Simulation summary

Q: What does DFT (PBEsol) give for Fe2NaIO6 (space group R3, rhombohedral)?
A: The lowest q = 0 optical phonon frequency ν_opt (minus sign if imaginary) is 124.7 cm⁻¹.